1. tetragonal double perovskite O6Sr2WZn, positive charge carriers (holes): r2SCAN + SOC Seebeck coefficient at 900 K (doping 1e+18 per cm³) 824 μV/K, Seebeck coefficient at 900 K (doping 1e+19 per cm³) 625 μV/K, Seebeck coefficient at 900 K (doping 1e+20 per cm³) 427 μV/K, Seebeck coefficient at 900 K (doping 1e+21 per cm³) 231 μV/K
2. cubic ordered Cd0.25Zn0.75Se (space group P-43m), CB electrons: r2SCAN + SOC Seebeck coefficient at 900 K (doping 1e+18 per cm³) -372 μV/K, Seebeck coefficient at 900 K (doping 1e+19 per cm³) -187 μV/K, Seebeck coefficient at 900 K (doping 1e+20 per cm³) -64 μV/K
3. tetragonal ordered Ba0.5Sr0.5HfO3 (space group I-42m), CB electrons: r2SCAN + SOC Seebeck coefficient at 900 K (doping 1e+18 per cm³) -669 μV/K, Seebeck coefficient at 900 K (doping 1e+19 per cm³) -471 μV/K, Seebeck coefficient at 900 K (doping 1e+20 per cm³) -280 μV/K, Seebeck coefficient at 900 K (doping 1e+21 per cm³) -127 μV/K
4. CuTaO3 (space group R-3), holes: HSE06 + SOC (remark: The holes are so heavy that they may hop rather than move in bands, which the calculation assumes) Seebeck coefficient at 900 K (doping 1e+18 per cm³) 920 μV/K, Seebeck coefficient at 900 K (doping 1e+19 per cm³) 722 μV/K, Seebeck coefficient at 900 K (doping 1e+20 per cm³) 523 μV/K, Seebeck coefficient at 900 K (doping 1e+21 per cm³) 324 μV/K
5. monoclinic O8Sr3Ta2 (space group C2/c), positive charge carriers (holes): HSE06 + SOC (remark: The holes are so heavy that they may hop rather than move in bands, which the calculation assumes) Seebeck coefficient at 900 K (doping 1e+18 per cm³) 822 μV/K, Seebeck coefficient at 900 K (doping 1e+19 per cm³) 624 μV/K, Seebeck coefficient at 900 K (doping 1e+20 per cm³) 426 μV/K, Seebeck coefficient at 900 K (doping 1e+21 per cm³) 226 μV/K
6. hexagonal MgNa2Pb (space group P6_3/mmc), CB electrons: r2SCAN + SOC (remark: The undoped crystal's own electrons and holes change the coefficient by 10 μV/K or more up to 10²⁰ per cm³ at 300 K, up to 10²⁰ at 600 K and up to 10²⁰ at 900 K, and the second set's often at heavier doping and lower temperature too. Those values, of which some even have their sign reversed, hang on the overlap, and on giving electrons and holes the same relaxation time. r2SCAN can close a real gap. HSE06 gives these bands no gap) Seebeck coefficient at 900 K (doping 1e+18 per cm³) -25 μV/K, Seebeck coefficient at 900 K (doping 1e+19 per cm³) -27 μV/K, Seebeck coefficient at 900 K (doping 1e+20 per cm³) -52 μV/K, Seebeck coefficient at 900 K (doping 1e+21 per cm³) -91 μV/K
7. cubic double perovskite BiF6NaRb2, CB electrons: r2SCAN + SOC Seebeck coefficient at 900 K (doping 1e+18 per cm³) -778 μV/K, Seebeck coefficient at 900 K (doping 1e+19 per cm³) -580 μV/K, Seebeck coefficient at 900 K (doping 1e+20 per cm³) -381 μV/K, Seebeck coefficient at 900 K (doping 1e+21 per cm³) -180 μV/K
8. orthorhombic AgAsO4Sr (space group Cmcm), positive charge carriers (holes): HSE06 + SOC Seebeck coefficient at 900 K (doping 1e+18 per cm³) 794 μV/K, Seebeck coefficient at 900 K (doping 1e+19 per cm³) 596 μV/K, Seebeck coefficient at 900 K (doping 1e+20 per cm³) 398 μV/K, Seebeck coefficient at 900 K (doping 1e+21 per cm³) 203 μV/K
9. tetragonal AsErOZn (space group P4/nmm), positive charge carriers (holes): HSE06 Seebeck coefficient at 900 K (doping 1e+18 per cm³) 724 μV/K, Seebeck coefficient at 900 K (doping 1e+19 per cm³) 525 μV/K, Seebeck coefficient at 900 K (doping 1e+20 per cm³) 327 μV/K, Seebeck coefficient at 900 K (doping 1e+21 per cm³) 134 μV/K
10. monoclinic CaO6V2 (space group C2/m), positive charge carriers (holes): HSE06 + SOC Seebeck coefficient at 900 K (doping 1e+18 per cm³) 848 μV/K, Seebeck coefficient at 900 K (doping 1e+19 per cm³) 649 μV/K, Seebeck coefficient at 900 K (doping 1e+20 per cm³) 451 μV/K, Seebeck coefficient at 900 K (doping 1e+21 per cm³) 252 μV/K
11. stannite Cu2ZnGeS4 (space group I-42m), electrons: HSE06 + SOC Seebeck coefficient at 900 K (doping 1e+18 per cm³) -522 μV/K, Seebeck coefficient at 900 K (doping 1e+19 per cm³) -333 μV/K, Seebeck coefficient at 900 K (doping 1e+20 per cm³) -184 μV/K, Seebeck coefficient at 900 K (doping 1e+21 per cm³) -80 μV/K
12. monoclinic ZrO2 (space group P21/c), holes: HSE06 + SOC Seebeck coefficient at 900 K (doping 1e+18 per cm³) 785 μV/K, Seebeck coefficient at 900 K (doping 1e+19 per cm³) 587 μV/K, Seebeck coefficient at 900 K (doping 1e+20 per cm³) 389 μV/K, Seebeck coefficient at 900 K (doping 1e+21 per cm³) 192 μV/K
13. triclinic Ba4N4V (space group P-1), CB electrons: HSE06 + SOC Seebeck coefficient at 900 K (doping 1e+18 per cm³) -4 μV/K, Seebeck coefficient at 900 K (doping 1e+19 per cm³) -40 μV/K, Seebeck coefficient at 900 K (doping 1e+20 per cm³) -222 μV/K, Seebeck coefficient at 900 K (doping 1e+21 per cm³) -124 μV/K
14. hexagonal O2Si (space group P6_322), positive charge carriers (holes): r2SCAN + SOC Seebeck coefficient at 900 K (doping 1e+18 per cm³) 830 μV/K, Seebeck coefficient at 900 K (doping 1e+19 per cm³) 632 μV/K, Seebeck coefficient at 900 K (doping 1e+20 per cm³) 434 μV/K, Seebeck coefficient at 900 K (doping 1e+21 per cm³) 236 μV/K
15. monoclinic Ba2BiLaO6 (space group C2/m), CB electrons: HSE06 + SOC Seebeck coefficient at 900 K (doping 1e+18 per cm³) -594 μV/K, Seebeck coefficient at 900 K (doping 1e+19 per cm³) -398 μV/K, Seebeck coefficient at 900 K (doping 1e+20 per cm³) -223 μV/K, Seebeck coefficient at 900 K (doping 1e+21 per cm³) -94 μV/K
16. ThPtSn (space group F-43m), electrons: HSE06 + SOC Seebeck coefficient at 900 K (doping 1e+18 per cm³) -402 μV/K, Seebeck coefficient at 900 K (doping 1e+19 per cm³) -512 μV/K, Seebeck coefficient at 900 K (doping 1e+20 per cm³) -323 μV/K, Seebeck coefficient at 900 K (doping 1e+21 per cm³) -145 μV/K